DFT results

Nb4C3O2 (R-3m) was studied in PBEsol with the coupling to phonons, where its linear specific heat coefficient equals 15.73 mJ/(mol K²).

Within PBEsol with the coupling to phonons, BaPdGa6 (P4/mmm, No. 123) is found to have a linear specific heat coefficient of 8.45 mJ/(mol K²).